DFT results

With r2SCAN, we obtain for orthorhombic bismuth trifluoride a static dielectric constant ε_0 of 51.
Calculations on TaAg₃Se₂Te₂ (space group No. 35) with PBEsol yield a static dielectric constant ε_0 of 7.